Q: What does GAM give for Pt2PdCu3 (space group P4/mmm)?
A: The density of states within about 0.4 eV of the Fermi energy is 0.924 states/eV per atom.

Q: What does HSE06 give for Ir2PdIn2Ga (space group I4mm)?
A: The density of states within about 0.4 eV of the Fermi energy is 0.192 states/eV per atom and the E_mix (ref. Ir2PdGa3 and Ir2PdIn3, both P4/mmm) is 28.53 meV/atom.